Calculated properties

V3Zn [Cmmm] by DFT (r2SCAN) => density 6.76 g/cm³, energy above competing phases 8 meV/atom, cohesive energy 3.91 eV/atom, states at Fermi level 0.89 per eV per atom
trigonal calcium iodide (CaI2) [P-3m1, trigonal], temperature: 300 by Boltzmann equation in r2SCAN+rVV10 => mean lattice thermal conductivity at 300 K by the Boltzmann equation in r2SCAN 2.25 W/(m K), lattice thermal conductivity in its worst direction at 300 K by the Boltzmann equation in r2SCAN 0.71 W/(m K), ratio of the lattice thermal conductivity in r2SCAN with dispersion forces at 300 K in the best direction to that in the worst 4.2, mean width of the phonons, as a share of their frequency, in r2SCAN with dispersion forces at 300 K 1.8 %, share of the lattice thermal conductivity that is tunnelling between modes at 300 K by the Boltzmann equation in r2SCAN 2.00 %
tetragonal intermetallic Re2Al [I4/mmm, tetragonal] by PET-MAD (a learned potential that was trained on r2SCAN), at its own relaxed structure and not DFT's => formation energy -0.30 eV/atom
monoclinic KAlSeTe [P2_1, monoclinic] by PET-OMat-S (machine-learned potential) => transverse speed of sound in a polycrystal 1.771 km/s, elastic Debye temperature 182.7 K